beryllium defect in Al8Ga28N36
functional: HSE06 with charge correction, and PBE+U band edges corrected to HSE06
trap level above the valence band edge: 0.6208 eV

barium defect in Al3Ga33N36
functional: VASP (PBE+U)
trap level above the valence band edge: 1.272 eV
hole capture barrier height: 0.374 eV
deep-level transient spectroscopy (DLTS) peak temperature: 617 K
rate coefficient for radiative electron capture: 0.0918 10⁻¹³ cm³/s